Simulation summary

## NaSrPS4 (space group P21/m)
r2SCAN+SOC results
r2SCAN band gap with spin-orbit coupling: 2.78 eV

## AgGaSiSe<sub>4</sub> (space group I-4, No. 82)
r2SCAN+SOC results
r2SCAN band gap with spin-orbit coupling: 2.19 eV
measured: AgGaSiSe4 (orthorhombic): band gap 2.42 eV (100 K)

## C<sub>11</sub>H<sub>11</sub>BrO<sub>2</sub>S (space group Cc, No. 9)
r2SCAN+SOC results
r2SCAN band gap with spin-orbit coupling: 3.67 eV

## Sr<sub>2</sub>Ta<sub>2</sub>O<sub>7</sub> (strontium pyrotantalate) (space group Cmcm, No. 63)
r2SCAN+SOC results
r2SCAN band gap with spin-orbit coupling: 3.44 eV
measured: band gap 4.6 eV (powder)

## YBiO<sub>4</sub> (space group P2/c, No. 13)
r2SCAN+SOC results
r2SCAN band gap with spin-orbit coupling: 1.21 eV

## SiSeBr (space group P2/m, No. 10)
r2SCAN+SOC results
r2SCAN band gap with spin-orbit coupling: 2.26 eV

## C<sub>9</sub>H<sub>6</sub>Cl<sub>4</sub>N<sub>4</sub>O<sub>2</sub> (space group P-1, No. 2)
r2SCAN+SOC results
r2SCAN band gap with spin-orbit coupling: 1.09 eV

## CsAgCu<sub>2</sub>Se<sub>2</sub> (space group C2/m, No. 12)
r2SCAN+SOC results
r2SCAN band gap with spin-orbit coupling: 1.73 eV

## Rb<sub>2</sub>Ag<sub>2</sub>SnCl<sub>6</sub> (space group C2/m, No. 12)
r2SCAN+SOC results
r2SCAN band gap with spin-orbit coupling: 2.49 eV

## BiAsO<sub>3</sub> (space group P2<sub>1</sub>/m, No. 11)
r2SCAN+SOC results
r2SCAN band gap with spin-orbit coupling: 1.67 eV

## C<sub>5</sub>H<sub>4</sub>NI (space group Fdd2, No. 43)
r2SCAN+SOC results
r2SCAN band gap with spin-orbit coupling: 3.71 eV

## Tl<sub>2</sub>HgThBr<sub>6</sub> (space group R3, No. 146)
r2SCAN+SOC results
r2SCAN band gap with spin-orbit coupling: 3.27 eV

## Fr<sub>2</sub>TiTe<sub>3</sub>O<sub>12</sub> (space group R-3m, No. 166)
r2SCAN+SOC results
r2SCAN band gap with spin-orbit coupling: 2.27 eV

## SiO2 (space group P1)
r2SCAN+SOC results
r2SCAN band gap with spin-orbit coupling: 6.39 eV
measured: SiO2 (phase not stated): band gap 8.95 eV

## SrBr<sub>2</sub>·H<sub>2</sub>O (space group Pnma, No. 62)
r2SCAN+SOC results
r2SCAN band gap with spin-orbit coupling: 4.92 eV

## Ag<sub>2</sub>InAlO<sub>4</sub> (space group P-3m1, No. 164)
r2SCAN+SOC results
r2SCAN band gap with spin-orbit coupling: 1.14 eV

## CsK(BH<sub>4</sub>)<sub>2</sub> (space group R-3m, No. 166)
r2SCAN+SOC results
r2SCAN band gap with spin-orbit coupling: 6.15 eV

## AgNb<sub>4</sub>O<sub>9</sub>(AsO<sub>4</sub>) (space group Cmcm, No. 63)
r2SCAN+SOC results
r2SCAN band gap with spin-orbit coupling: 2.70 eV

## CsPH<sub>2</sub> (space group Imm2, No. 44)
r2SCAN+SOC results
r2SCAN band gap with spin-orbit coupling: 2.11 eV

## Cs<sub>2</sub>SiH<sub>4</sub>F<sub>2</sub> (space group C2/m, No. 12)
r2SCAN+SOC results
r2SCAN band gap with spin-orbit coupling: 3.89 eV

## Th(C<sub>2</sub>O<sub>4</sub>)<sub>2</sub>·2H<sub>2</sub>O (space group C2/c, No. 15)
r2SCAN+SOC results
r2SCAN band gap with spin-orbit coupling: 3.83 eV

## LiBeF<sub>3</sub> (lithium trifluoroberyllate) (space group C2/c, No. 15)
r2SCAN+SOC results
r2SCAN band gap with spin-orbit coupling: 9.25 eV

## FrAg<sub>2</sub>CuSe<sub>2</sub> (space group C2/m, No. 12)
r2SCAN+SOC results
r2SCAN band gap with spin-orbit coupling: 1.91 eV

## Rb2PoSe4 (space group C2/m)
r2SCAN+SOC results
r2SCAN band gap with spin-orbit coupling: 1.07 eV

## P2Te3O11 (space group P21/c)
r2SCAN+SOC results
r2SCAN band gap with spin-orbit coupling: 3.91 eV

## KAgH<sub>2</sub> (space group I-42d, No. 122)
r2SCAN+SOC results
r2SCAN band gap with spin-orbit coupling: 2.62 eV

## K<sub>2</sub>Y<sub>4</sub>Cu<sub>4</sub>S<sub>9</sub> (space group C2/m, No. 12)
r2SCAN+SOC results
r2SCAN band gap with spin-orbit coupling: 1.06 eV

## CuScSnTe<sub>3</sub> (space group Cmcm, No. 63)
r2SCAN+SOC results
r2SCAN band gap with spin-orbit coupling: 0.08 eV

## Cs<sub>2</sub>AsS<sub>5</sub> (space group P-1, No. 2)
r2SCAN+SOC results
r2SCAN band gap with spin-orbit coupling: 2.13 eV

## Fr<sub>2</sub>PuO<sub>5</sub> (space group P4/mmm, No. 123)
r2SCAN+SOC results
r2SCAN band gap with spin-orbit coupling: 0.00 eV

## Li<sub>3</sub>CuV<sub>4</sub>O<sub>12</sub> (space group C2, No. 5)
r2SCAN+SOC results
r2SCAN band gap with spin-orbit coupling: 1.05 eV

## FrSb(AsO<sub>4</sub>)<sub>2</sub> (space group P-3, No. 147)
r2SCAN+SOC results
r2SCAN band gap with spin-orbit coupling: 3.20 eV